Computed values

orthorhombic Am3AcN4 in Cmmm by r²SCAN → shortest Am–N bond length 2.44 Å, shortest Ac–N bond length 2.69 Å
tetragonal Ni9ZrSb2 in P4/mmm by r²SCAN → dNN(Ni–Ni) 2.59 Å, shortest Ni–Sb bond length 2.60 Å, shortest Zr–Ni bond length 2.62 Å
cubic PtPdMgSc in F-43m by r²SCAN → shortest Mg–Pd bond length 2.79 Å, shortest Sc–Pd bond length 2.79 Å, shortest Sc–Pt bond length 2.79 Å
monoclinic Ag4P2S7 in C2/c by r²SCAN → shortest P–S bond length 2.01 Å, shortest Ag–S bond length 2.54 Å
monoclinic Y-114 (BaYCo4O7) in Cc by r2SCAN+U → shortest Co–O bond length 1.84 Å, shortest Y–O bond length 2.21 Å, shortest Ba–O bond length 2.72 Å
cubic SnFe4Hf in F-43m by r²SCAN → dNN(Fe–Fe) 2.47 Å, shortest Fe–Sn bond length 2.93 Å, shortest Hf–Fe bond length 2.93 Å
tetragonal BeMgTe2 in P-4m2 by r2SCAN+rVV10 → shortest Be–Te bond length 2.50 Å, shortest Mg–Te bond length 2.75 Å
Cu3CoSe4 in P-43m by r²SCAN → shortest Cu–Se bond length 2.38 Å, shortest Co–Se bond length 2.39 Å
CaGdCuSeS2 in Cmcm by r²SCAN → shortest Cu–S bond length 2.30 Å, shortest Cu–Se bond length 2.47 Å, shortest Gd–S bond length 2.76 Å, shortest Ca–S bond length 2.93 Å
orthorhombic ZnTbRbTe3 in Cmcm by r2SCAN+rVV10 → shortest Zn–Te bond length 2.63 Å, shortest Tb–Te bond length 3.08 Å, shortest Rb–Te bond length 3.65 Å
Ag2AlSbS4 in P1 by r²SCAN → shortest Al–S bond length 2.20 Å, shortest Sb–S bond length 2.52 Å, shortest Ag–S bond length 2.53 Å
orthorhombic Pt5Rh2Ti in Pbam by r²SCAN → shortest Ti–Pt bond length 2.69 Å, dNN(Pt–Pt) 2.71 Å, shortest Rh–Pt bond length 2.71 Å, shortest Ti–Rh bond length 2.71 Å